First-principles data

compound  symmetry  method  result
trigonal Sn2ZrS4Te2  P3m1, No. 156  r²SCAN+rVV10  bulk modulus B_0 32 GPa
tetragonal Sr5Sn3F  I4/mcm, No. 140  r²SCAN  electronic density of states at the Fermi level N(E_F) 0.43 per eV per atom